trigonal La<sub>6</sub>P<sub>13</sub>Rh<sub>20</sub> (space group P-3) was studied in DFT-r2SCAN, where its mean Bader charge (La) equals 1.57 e, its mean Bader charge (Rh) equals -0.25 e and its mean Bader charge (P) equals -0.34 e. monoclinic CCoFe<sub>2</sub>Ga (space group C2/m) was studied in DFT-r2SCAN, where its mean Bader charge (Fe) equals 0.52 e, its mean Bader charge (Co) equals 0.24 e, its mean Bader charge (Ga) equals 0.07 e and its mean Bader charge (C) equals -1.35 e. Within DFT-r2SCAN, Ca2B5O9Br (space group Pnn2) is found to have a mean Bader charge (Ca) of 1.66 e, a mean Bader charge (B) of 2.43 e, a mean Bader charge (O) of -1.63 e and a mean Bader charge (Br) of -0.78 e. Within DFT-r2SCAN, rhombohedral tin triphosphide (space group R-3m) is found to have a mean Bader charge (Sn) of 0.89 e and a mean Bader charge (P) of -0.30 e. Within DFT-r2SCAN, orthorhombic Pd<sub>4</sub>Si<sub>4</sub>Y<sub>3</sub> (space group Immm) is found to have a mean Bader charge (Y) of 1.71 e, a mean Bader charge (Pd) of -0.83 e and a mean Bader charge (Si) of -0.45 e. Within DFT-r2SCAN, MgZrFe4 (space group F-43m) is found to have a mean Bader charge (Mg) of 1.55 e, a mean Bader charge (Zr) of 1.29 e and a mean Bader charge (Fe) of -0.71 e. monoclinic C<sub>16</sub>H<sub>14</sub>N<sub>4</sub> (space group P2<sub>1</sub>/c) was studied in r²SCAN+rVV10, where its mean Bader charge (C) equals 0.10 e, its mean Bader charge (H) equals 0.06 e and its mean Bader charge (N) equals -0.63 e. Ta5Tc4Os (space group P4/mmm) was studied in DFT-r2SCAN, where its mean Bader charge (Ta) equals 1.13 e, its mean Bader charge (Tc) equals -1.04 e and its mean Bader charge (Os) equals -1.50 e.